Calculated properties

* RhPd3In4 [P4/mmm]: r2SCAN Poisson ratio 0.41, density 10.6 g/cm³, hydrostatic bulk modulus 142 GPa